DFT results

Sc2SbSe in No. 187
functional: RPA@r2SCAN
enthalpy of formation: -1.40 eV atom⁻¹